{"compound": "NHCl4", "space_group": "Cm", "method": "r²SCAN+D4", "volume of the unit cell (Z = 2) [Å³]": 256.4}
{"compound": "cubic In₃Sr", "space_group": "No. 221", "method": "DFT-r2SCAN", "volume of the unit cell (Z = 1) [Å³]": 112.2, "volume per atom [Å³]": 28.05}
{"compound": "triclinic C₁₂H₁₀Cl₂ZnN₂O₄", "space_group": "No. 2", "method": "HSE06+D3", "volume of the unit cell [Å³]": 325.6, "number of formula units Z": 1}
{"compound": "rhombohedral GeNiO₃", "space_group": "No. 148", "method": "r²SCAN+U", "volume of the unit cell (hexagonal axes, Z = 6) [Å³]": 288.9}
{"compound": "Rh4CoAl5", "space_group": "P4/mmm", "method": "SevenNet-0 (machine-learned potential)", "volume of the unit cell [Å³]": 132.0, "number of atoms in the cell": 10}
{"compound": "orthorhombic As₃CaFe₂Ni₃", "space_group": "No. 63", "method": "DFT-PBE", "volume of the unit cell [Å³]": 535.3, "number of formula units Z": 4}
{"compound": "orthorhombic AgBr₅Na₄", "space_group": "No. 71", "method": "r²SCAN+rVV10", "volume of the unit cell (20 atoms) [Å³]": 503.2}
{"compound": "orthorhombic EuInPt₂", "space_group": "No. 62", "method": "DFT-PBE", "volume of the unit cell [Å³]": 360.3, "number of atoms in the cell": 16}
{"compound": "Sr2Ir6TlGe2Si2As2", "space_group": "I4/mmm", "method": "DFT-r2SCAN", "volume of the unit cell (Z = 2) [Å³]": 588.6}
{"compound": "triclinic O₂₂S₇Sr", "space_group": "No. 1", "method": "r²SCAN+rVV10", "volume of the unit cell (Z = 1) [Å³]": 431.1}
{"compound": "WPt4", "space_group": "I4/m", "method": "MACE-MPA-0 (machine-learned potential)", "volume of the unit cell [Å³]": 155.2, "number of formula units Z": 2}
{"compound": "RbKS5", "space_group": "Cm", "method": "DFT-PBEsol", "volume of the unit cell (Z = 2) [Å³]": 414.3}